formula, case, theory, resistivity from phonons at 300 K (in the basal plane) [μΩ cm], resistivity from phonons at 300 K (along c) [μΩ cm], electron-phonon coupling constant λ, electrons' mean free path at 300 K [nm], measured
hcp osmium, +1.6% biaxial strain in the (0001) plane, r2SCAN meta-GGA, 10.29, 5.982, 0.470, 7.544, "unstrained Os (P63/mmc): electron–phonon coupling constant 0.4; unstrained Os (hcp, P63/mmc): resistivity 9.5 μΩ cm (273 K)"